Computed values

r²SCAN predicts that Mo2Cu3Ag3 (Amm2) has a cell volume of 238.7 Å³, a number of formula units Z of 2 and a volume per atom of 14.92 Å³.
vdW-DF-cx predicts that TlCaI3 (Cmcm) has a cell volume of 767.4 Å³ and a number of atoms in the cell of 20.